DFT results

## lead lanthanum hafnium oxide PbLa2HfO6 (P21/c)
DFT-LDA results
unit-cell volume (20 atoms): 298.2 Å³

## intermetallic LiTiPtAl (F-43m)
DFT (PBEsol) results
cell volume: 224.7 Å³
number of atoms in the cell: 16
volume per atom: 14.04 Å³

## Ti2W2C3 (C2/m)
r2SCAN meta-GGA results
unit cell volume (Z = 2): 157.4 Å³

## Ga2PAs (C2)
DFT (PBE) results
volume of the unit cell: 533.4 Å³
number of formula units Z: 6
volume per atom: 22.23 Å³

## Lu3AlN (Pm-3m)
PET-OMAD-S (machine-learned potential) results
volume of the conventional unit cell (Z = 1): 96.93 Å³

## L21 SnPd2Tm
DFT (PBE) results
unit cell volume (16 atoms): 306.4 Å³

## SnBiO2Br (I4mm)
DFT-LDA results
unit-cell volume (Z = 2): 189.9 Å³

## TaICl (F-43m)
HSE06+D3 results
unit cell volume: 1108 Å³
number of formula units Z: 16
volume per atom: 23.08 Å³

## intermetallic Sc5Ag4In (P4/mmm)
r2SCAN meta-GGA results
unit cell volume: 204.4 Å³
number of atoms in the cell: 10
volume per atom: 20.44 Å³

## rock-salt CrN
DFT (PBE) results
remark: not the ground state; doubtful
unit cell volume: 73.05 Å³
number of formula units Z: 4

## NbAgO2S (Ima2)
DFT (PBE) results
unit cell volume (Z = 4): 329.7 Å³
volume per atom: 16.48 Å³

## intermetallic Ti2NbMoAl12 (P4/mmm)
DFT (PBEsol) results
volume of the conventional unit cell: 245.7 Å³
number of formula units Z: 1

## hafnium zirconium selenide HfZr5Se6 (P-62m)
DFT (PBEsol) results
cell volume: 262.9 Å³
number of formula units Z: 1

## intermetallic Nb3In (P4/mmm)
DFT-LDA results
conventional cell volume: 72.44 Å³
number of atoms in the cell: 4
volume per atom: 18.11 Å³

## tetragonal rutile VO2
DFT-LDA results
unit cell volume (6 atoms): 55.84 Å³
volume per atom: 9.306 Å³

## intermetallic HoAu3 (Pmmn)
r2SCAN meta-GGA results
unit cell volume (Z = 6): 469.2 Å³